{"compound": "Cd3Mn2Te5", "space_group": "I-4m2", "system": "(1 0 1) facet", "method": "r2SCAN", "specific surface energy [J/m2]": 0.37}
{"compound": "Zr5TiC6", "space_group": "C2/m", "system": "(1 0 0) facet, slab thickness = 13.8 Å", "method": "vdW-DF-C09", "remark": "doubtful: it includes the strain energy of another functional's geometry", "specific surface energy [J/m2]": 2.04}
{"compound": "Hg27AsS26", "space_group": "F-43m", "system": "(311) surface", "method": "r2SCAN", "specific surface energy [J/m2]": 0.37}
{"compound": "CuCdAlS3", "space_group": "Cm", "system": "(0 1 0) facet, slab thickness = 7.6 Å", "method": "HSE06", "specific surface energy [J/m2]": 0.43}
{"compound": "In7Ga24TiN32", "space_group": "P-43m", "system": "(1 1 0) facet", "method": "r2SCAN", "specific surface energy [J/m2]": 1.74}
{"compound": "Zr6Ta2O17", "space_group": "Ima2", "system": "(8 1 1) facet", "method": "r2SCAN", "specific surface energy [J/m2]": 1.34}
{"compound": "Li3Au13", "space_group": "Im-3m", "system": "(1 1 0) facet", "method": "r2SCAN", "specific surface energy [J/m2]": 0.97}
{"compound": "La3Ni2P2N3", "space_group": "I4/mmm", "system": "(1 0 3) facet, top layer a half-occupied layer of La, then La and Ni", "method": "r2SCAN", "specific surface energy [J/m2]": 1.59}
{"compound": "SnI2Br2", "space_group": "C2/c", "system": "(2 1 0) facet", "method": "r2SCAN+rVV10", "specific surface energy [J/m2]": 0.12}
{"compound": "CaSn2Bi", "space_group": "Cmcm", "system": "(101) surface", "method": "r2SCAN+rVV10", "specific surface energy [J/m2]": 0.62}
{"compound": "CsBaVO4", "space_group": "Pnma", "system": "(1 0 1) facet", "method": "r2SCAN", "specific surface energy [J/m2]": 0.41}
{"compound": "RhIrP", "space_group": "P4_2/mmc", "system": "(2 0 1) facet", "method": "r2SCAN", "specific surface energy [J/m2]": 2.00}
{"compound": "Cs2Li2Ni3Mn2O6(AsO4)2", "space_group": "P-1", "system": "(001) surface", "method": "r2SCAN+U+rVV10", "specific surface energy [J/m2]": 0.17}
{"compound": "NaCaMgSbO", "space_group": "Pmmm", "system": "(1 0 1) facet", "method": "r2SCAN+rVV10", "specific surface energy [J/m2]": 0.67}
{"compound": "(C16H17ONSe)(C16H17O2N)", "space_group": "P1", "system": "(110) surface", "method": "r2SCAN+D4", "specific surface energy [J/m2]": 0.10}
{"compound": "Y3Zn2Al2Ge4As", "space_group": "R3m", "system": "(0001) surface", "method": "r2SCAN", "specific surface energy [J/m2]": 0.93}